Simulation summary

According to r2SCAN, MgAg2Zn9 (space group #166) has a Bader volume averaged over Mg sites of 7.0 Å^3, a Bader volume averaged over Ag sites of 19.3 Å^3 and a Bader volume averaged over Zn sites of 15.3 Å^3.
According to r2SCAN, FeRhSi (space group P4/nmm) has an unscreened Drude plasma energy of 2.14 eV, a minimum unscreened plasma energy over polarizations of 1.39 eV, a lowest bulk plasmon energy of 19.78 eV, a percentage of solar radiation absorbed by an opaque slab of 44 %, a visible light transmittance of a 10 nm film of 19 % and a hyperbolic bandwidth of 0.00 eV.
According to r2SCAN, TaCo3Ga2 (space group P-3m1) has a G-modulus of 95.6 GPa, a Young's modulus of elasticity of 248 GPa, a ν of 0.30, a volumetric mass density of 11 g cm⁻³, a bulk modulus of elasticity of 204 GPa and a universal anisotropy factor AU of 0.45.
According to r2SCAN+rVV10, cubic ZnS(110) on cubic BeSe(110) has an ideal work of separation of 1.49 J m-2, a distance between the closest film and substrate atoms of 2.08 Å and an interface dipole potential step of -0.15 eV.